Calculated properties

Q: What does DFT-r2SCAN give for Sn11Si [C2, No. 5]?
A: The unit cell volume is 720.1 Å³ and the number of formula units Z is 2.

Task: estimate the DFT-r2SCAN result for Na4PaO5 [I4/m, No. 87].
Answer: volume of the unit cell (Z = 2) 265.0 Å³

Task: estimate the MACE-MPA-0 (machine-learned potential) result for EuSnSeTe [I-4m2, No. 119].
Answer: volume of the unit cell 504.9 Å³ and number of formula units Z 4

Q: What does DFT-r2SCAN give for ThZrPt2Sn2 [R3m, No. 160]?
A: The unit-cell volume (hexagonal axes) is 430.4 Å³ and the number of formula units Z is 3.

Q: What does DFT-r2SCAN give for Ti6Si2C [P4/mmm, No. 123]?
A: The unit cell volume (9 atoms) is 131.8 Å³.

Task: estimate the DFT-r2SCAN result for Ni3CuPt2 [C2/m, No. 12].
Answer: cell volume V (12 atoms) 151.5 Å³ and volume per atom 12.62 Å³

Q: What does DFT-r2SCAN give for Ti2Rh6B [Fm-3m, No. 225]?
A: The volume of the conventional unit cell is 481.0 Å³ and the number of atoms in the cell is 36.

Task: estimate the r2SCAN+rVV10 result for Mo2S7 [P3m1].
Answer: unit-cell volume 357.3 Å³ and number of formula units Z 2

Task: estimate the DFT-PBEsol result for ScPd6Te [P4/mmm, No. 123].
Answer: unit-cell volume 126.0 Å³ and number of formula units Z 1

Task: estimate the DFT-PBEsol result for CaNi3 [R-3m, No. 166].
Answer: volume of the unit cell (hexagonal axes) 499.7 Å³ and number of formula units Z 9

Q: What does GFN1-xTB (tight binding) give for InAl2As3 [P3m1, No. 156]?
A: The conventional cell volume is 138.8 Å³ and the number of atoms in the cell is 6.

Q: What does RPBE give for D022 tantalum trialuminide [I4/mmm, No. 139]?
A: The unit cell volume is 128.4 Å³ and the number of atoms in the cell is 8.